zincblende MgSe [F$\bar{4}$3m], gap: HSE06, wavelength: 193, period: 100, width: 30, height: 150 by Meep, on PBEsol with the gap of HSE06 => extinction ratio of the wire-grid polariser at a wavelength of 193 nm 30.8 dB, wire-grid transmittance T at λ = 193 nm 26 %
(NH$_{4}$)$_{2}$NbCl$_{6}$ [Fm$\bar{3}$m] by r2SCAN+rVV10 => mean atomic volume 14 Å³ per atom